Calculations on a statistically disordered mixed crystal of InxGa1−xSe (x = 0.104) (P6_3/mmc, hexagonal) with HSE06 hybrid DFT yield a band gap from the valence band maximum to the conduction band edge at M of 1.90 eV and a K-valley conduction band energy relative to the VBM of 2.15 eV.
Calculations on a statistically disordered mixed crystal of YxSc1−xVO4 (x = 0.25) (I4_1/a, tetragonal) with HSE06 hybrid DFT yield an energy of the lowest conduction band near the k-point (0.55, 0.38, 0) above the valence-band top of 4.14 eV and an energy of the lowest conduction band near the k-point (0.01, 0.27, 1) above the valence-band top of 4.31 eV.